FrMg4Sb3 (P4/mmm, tetragonal) was studied in r2SCAN+rVV10, where its E_form equals -0.62 eV per atom.
SnN2O6 (P21) was studied in r2SCAN+rVV10, where its E_form equals -0.75 eV per atom.
Al2SnTe (I-42d, tetragonal) was studied in r2SCAN, where its E_form equals -0.16 eV per atom.
NbAg5 (P4/mmm) was studied in HSE06 (remark: doubtful: it includes the strain energy of another functional's geometry), where its E_form equals 0.15 eV per atom.